Computed values

r2SCAN+rVV10 gives La(111) on PdSi(011) (MnP structure) (remark: this method failed its lab check) a separation work of 3.11 J/m², a W_adh (upper limit 2 × metal surface energy) of 1.70 J/m² and a contact angle of 0 degrees.